First-principles data

C3H5KN4O3S (space group No. 14) | r²SCAN+rVV10 | quadrupole coupling size (S): 1.73 MHz | highest NQR line (S): 0.908 MHz
MnHf4N5 (space group No. 87) | r²SCAN | quadrupole coupling size (Hf): 246 MHz | highest NQR line (Hf): 51.9 MHz